Within r2SCAN+rVV10, MnAuNbS4 (space group I222) is found to have a unit-cell volume (14 atoms) of 333.9 Å³.